Computed values

crystal, space group, method, binding energy of a hydrogen-like donor [meV], orbital radius of a hydrogen-like donor [Å], static permittivity that screens a point charge
cubic In3AlP4, P-43m, r²SCAN, 14.4, 42.8, 11.7